DFT results

Formula	Symmetry	Method	Result
tetragonal YPt$_{2}$Cu	P4/mmm, #123	PET-OMat-S (machine-learned potential)	unit cell volume 67.88 Å³; number of formula units Z 1
rhombohedral ZnAs$_{2}$Te	R3m, #160	HSE06+D3	cell volume (hexagonal axes, Z = 3) 295.5 Å³
monoclinic RhIrB	P2$_{1}$/m, #11	DFT-r2SCAN	conventional cell volume (Z = 2) 70.80 Å³
trigonal IrTeF	P3m1, #156	r²SCAN+D3(BJ)	volume of the unit cell 55.59 Å³; number of atoms in the cell 3; volume per atom 18.53 Å³